First-principles data

| Compound | Space group | Case | Functional | Remark | Result |
|---|---|---|---|---|---|
| monoclinic AsCu4KS4 | P21 | antisite Cu on the K sublattice | r2SCAN with HSE06 band edges | further charges may be stable | zero-phonon line energy E_ZPL for capture of a hole by the defect with charge -2 1.61 eV; Franck–Condon relaxation energy on hole trapping by the -2 charge state 0.32 eV; average vibrational quantum for hole capture by a center of charge -2 14 meV; lower-bound estimate of the Huang–Rhys parameter S for hole trapping in charge state -2 23.0; classical activation energy for non-radiative capture of a hole by the defect with charge -2 1.32 eV; peak emission energy Eem for hole capture at charge -2 (if radiative) 1.29 eV |
| monoclinic GaSe | C2/m | I substitutional on Se, site multiplicity 4, Wyckoff letter i, coordinates 0.04, 0, 0.33 | r2SCAN+rVV10 with HSE06 band edges | further charges may be stable | zero-phonon line energy E_ZPL for capture of a hole by the defect with charge -1 1.79 eV; Franck–Condon relaxation energy on hole trapping by the -1 charge state 0.46 eV; average vibrational quantum for hole capture by a center of charge -1 19 meV; lower-bound estimate of the Huang–Rhys parameter S for hole trapping in charge state -1 24.3; classical activation energy for non-radiative capture of a hole by the defect with charge -1 0.98 eV; peak emission energy Eem for hole capture at charge -1 (if radiative) 1.33 eV |
| γ-Ca2O4Si | Pnma | Ca vacancy, 4a position with (x, y, z) = (0, 0, 0) | HSE | - | zero-phonon line energy E_ZPL for capture of an electron by the defect with charge -1 4.40 eV; structural relaxation energy after a defect of charge -1 captures an electron 1.30 eV; average vibrational quantum for electron capture by a centre of charge -1 69 meV; lower bound on the Huang–Rhys factor S for electron capture in charge state -1 18.7; classical energy barrier to non-radiative electron capture by the defect in charge state -1 1.86 eV; peak emission energy Eem for electron capture at charge -1 (if radiative) 3.10 eV |
| rhombohedral Ca2Hf7O16 | R-3 | Ca vacancy | r2SCAN with HSE06 band edges | - | zero-phonon line energy E_ZPL for capture of an electron by the defect with charge -1 4.70 eV; structural relaxation energy after a defect of charge -1 captures an electron 1.30 eV; average vibrational quantum for electron capture by a centre of charge -1 48 meV; lower bound on the Huang–Rhys factor S for electron capture in charge state -1 27.2; classical energy barrier to non-radiative electron capture by the defect in charge state -1 2.21 eV; peak emission energy Eem for electron capture at charge -1 (if radiative) 3.39 eV |
| monoclinic BiPSr2Zn | P21/m | C substitutional on P | r2SCAN+rVV10 with HSE06 band edges | - | zero-phonon line energy E_ZPL for capture of an electron by the defect with charge 0 0.68 eV; structural relaxation energy after a defect of charge 0 captures an electron 0.31 eV; average vibrational quantum for electron capture by a centre of charge 0 21 meV; lower bound on the Huang–Rhys factor S for electron capture in charge state 0 14.4; classical energy barrier to non-radiative electron capture by the defect in charge state 0 0.11 eV; peak emission energy Eem for electron capture at charge 0 (if radiative) 0.37 eV |
| orthorhombic MgN2Sn | - | Co substitutional on Sn | r2SCAN with HSE06 band edges | - | zero-phonon line energy E_ZPL for capture of a hole by the defect with charge -1 1.78 eV; Franck–Condon relaxation energy on hole trapping by the -1 charge state 0.32 eV; average vibrational quantum for hole capture by a center of charge -1 71 meV; lower-bound estimate of the Huang–Rhys parameter S for hole trapping in charge state -1 4.5; peak emission energy Eem for hole capture at charge -1 (if radiative) 1.46 eV |
| γ-O2Te | - | Sn substitutional on Te | r2SCAN with HSE06 band edges | further charges may be stable | zero-phonon line energy E_ZPL for capture of a hole by the defect with charge -1 2.13 eV; Franck–Condon relaxation energy on hole trapping by the -1 charge state 1.19 eV; average vibrational quantum for hole capture by a center of charge -1 40 meV; classical activation energy for non-radiative capture of a hole by the defect with charge -1 0.19 eV; peak emission energy Eem for hole capture at charge -1 (if radiative) 0.95 eV; luminescence band width at 300 K for capture of a hole by the defect with charge -1 0.64 eV |
| chalcopyrite AlCuSe2 | - | interstitial Al | r2SCAN with HSE06 band edges | - | zero-phonon line energy E_ZPL for capture of a hole by the defect with charge -1 1.57 eV; Franck–Condon relaxation energy on hole trapping by the -1 charge state 0.40 eV; average vibrational quantum for hole capture by a center of charge -1 23 meV; lower-bound estimate of the Huang–Rhys parameter S for hole trapping in charge state -1 17.7; classical activation energy for non-radiative capture of a hole by the defect with charge -1 0.85 eV; peak emission energy Eem for hole capture at charge -1 (if radiative) 1.17 eV |
| defect chalcopyrite Al2CdTe4 | - | F substitutional on Te | r2SCAN+rVV10 with HSE06 band edges | - | zero-phonon line energy E_ZPL for capture of an electron by the defect with charge 0 1.45 eV; structural relaxation energy after a defect of charge 0 captures an electron 0.75 eV; average vibrational quantum for electron capture by a centre of charge 0 21 meV; lower bound on the Huang–Rhys factor S for electron capture in charge state 0 35.7; classical energy barrier to non-radiative electron capture by the defect in charge state 0 0.17 eV; peak emission energy Eem for electron capture at charge 0 (if radiative) 0.71 eV |
| hexagonal AcCl3 | P63/m | Zr substitutional on Ac | r2SCAN+rVV10 with HSE06 band edges | - | zero-phonon line energy E_ZPL for capture of a hole by the defect with charge 0 3.47 eV; Franck–Condon relaxation energy on hole trapping by the 0 charge state 0.81 eV; average vibrational quantum for hole capture by a center of charge 0 25 meV; lower-bound estimate of the Huang–Rhys parameter S for hole trapping in charge state 0 32.9; classical activation energy for non-radiative capture of a hole by the defect with charge 0 2.16 eV; peak emission energy Eem for hole capture at charge 0 (if radiative) 2.65 eV |
| monoclinic Al4Se7Sn | Pc | antisite Al on the Sn sublattice | r2SCAN+rVV10 with HSE06 band edges | - | zero-phonon line energy E_ZPL for capture of a hole by the defect with charge -1 2.14 eV; Franck–Condon relaxation energy on hole trapping by the -1 charge state 1.03 eV; average vibrational quantum for hole capture by a center of charge -1 23 meV; lower-bound estimate of the Huang–Rhys parameter S for hole trapping in charge state -1 44.6; classical activation energy for non-radiative capture of a hole by the defect with charge -1 0.30 eV; peak emission energy Eem for hole capture at charge -1 (if radiative) 1.11 eV |
| C9H7AgN2 | P21 | O on N's site, site 2a at 0.02 0.51 0.29 | r2SCAN+rVV10 with HSE06 band edges | - | zero-phonon line energy E_ZPL for capture of a hole by the defect with charge 0 1.99 eV; Franck–Condon relaxation energy on hole trapping by the 0 charge state 0.34 eV; average vibrational quantum for hole capture by a center of charge 0 120 meV; classical activation energy for non-radiative capture of a hole by the defect with charge 0 1.99 eV; peak emission energy Eem for hole capture at charge 0 (if radiative) 1.65 eV; luminescence band width at 300 K for capture of a hole by the defect with charge 0 0.48 eV |
| fergusonite LuNbO4 | C2/c | O vacancy, crystallographic site 8f, atomic coordinates (0.25, 0.03, 0.79) | r2SCAN with HSE06 band edges | - | zero-phonon line energy E_ZPL for capture of a hole by the defect with charge +1 3.35 eV; Franck–Condon relaxation energy on hole trapping by the +1 charge state 1.17 eV; average vibrational quantum for hole capture by a center of charge +1 49 meV; lower-bound estimate of the Huang–Rhys parameter S for hole trapping in charge state +1 24.0; peak emission energy Eem for hole capture at charge +1 (if radiative) 2.18 eV |
| orthorhombic GeSe2 | Fdd2 | Br substitutional on Se, Wyckoff position 16b at (0.09, 0.23, 0.09) | r2SCAN+rVV10 with HSE06 band edges | - | zero-phonon line energy E_ZPL for capture of a hole by the defect with charge 0 1.31 eV; Franck–Condon relaxation energy on hole trapping by the 0 charge state 0.77 eV; average vibrational quantum for hole capture by a center of charge 0 12 meV; lower-bound estimate of the Huang–Rhys parameter S for hole trapping in charge state 0 66.0; classical activation energy for non-radiative capture of a hole by the defect with charge 0 0.09 eV; peak emission energy Eem for hole capture at charge 0 (if radiative) 0.53 eV |
| C13H11ClCuN3 | Cmc21 | Se on Cl's site | r2SCAN+rVV10 with HSE06 band edges | further charges may be stable | zero-phonon line energy E_ZPL for capture of a hole by the defect with charge -1 1.76 eV; Franck–Condon relaxation energy on hole trapping by the -1 charge state 0.23 eV; average vibrational quantum for hole capture by a center of charge -1 83 meV; classical activation energy for non-radiative capture of a hole by the defect with charge -1 2.55 eV; peak emission energy Eem for hole capture at charge -1 (if radiative) 1.53 eV; luminescence band width at 300 K for capture of a hole by the defect with charge -1 0.34 eV |
| SrHfO3 | Pnma | Sr vacancy | r2SCAN with HSE06 band edges | - | zero-phonon line energy E_ZPL for capture of an electron by the defect with charge -1 4.77 eV; structural relaxation energy after a defect of charge -1 captures an electron 1.28 eV; average vibrational quantum for electron capture by a centre of charge -1 49 meV; lower bound on the Huang–Rhys factor S for electron capture in charge state -1 26.3; classical energy barrier to non-radiative electron capture by the defect in charge state -1 2.38 eV; peak emission energy Eem for electron capture at charge -1 (if radiative) 3.49 eV |